Simulation summary

Calculations on GdMoO5 (P21/c) with DFT (r2SCAN) yield an electron effective mass m_n* (density of states) of 5.5 m0, a conduction band effective density of states N_c at 300 K of 3.3e+20 cm⁻³, a ΔE to next CB (same spin) of 0.00 eV, a valence-band hole effective mass of 12 m0, a DOS effective mass m*_DOS (holes) of 18 m0 and a N_v at 300 K of 1.9e+21 cm⁻³. With r²SCAN+rVV10, we obtain for NiFr2P2 (Cmcm, orthorhombic) an electron effective mass m_n* (density of states) of 1.6 m0, a conduction band effective density of states N_c at 300 K of 5.2e+19 cm⁻³, a spacing of the two lowest CBs of 0.39 eV, a valence-band hole effective mass of 2.6 m0, a DOS effective mass m*_DOS (holes) of 5.6 m0 and a N_v at 300 K of 3.3e+20 cm⁻³.